First-principles data

Within HSE06 hybrid DFT, CLiNiO$_7$S (space group P2$_1$) is found to have a theoretical energy band gap of 2.1 eV.